Calculated properties

Formula, Symmetry, System, lab value, Theory, Computed maximum gap around the Fermi energy [eV], Computed HOMO-LUMO gap [eV]
ordered ZrS1.75Se0.25, -, two-dimensional structure, -, GFN1-xTB (tight binding), 1.021, 1.021
Al2O3, Cm, "neutral O vacancy (2-fold site), 30-atom cell", undoped Al2O3 (phase not stated): band gap 8.9 eV, evGW0@r²SCAN, 6.646, 6.646
In2Na2SiS6, Cc, "neutral sulfur self-interstitial, supercell of 44 atoms", "undoped In2Na2SiS6 (monoclinic, Cc): band gap 3.27 eV", HSE06, 2.730, 2.730
Cd2Hg2Se3Te, P1, "Bi substituting for Hg (next to 2 Se and 2 Te), 1 in 8", -, r2SCAN, 0.586, 0.000